Calculated properties

r2SCAN gives an isolated As solute atom in Ta2Mo2C3 (C2/m) a heat of solution of arsenic on the molybdenum sublattice of 3.36 eV, a solution energy of As on the Mo site at saturation of 3.97 eV and an As_Mo defect relaxation volume ΔV_rel of 3.7 Å3.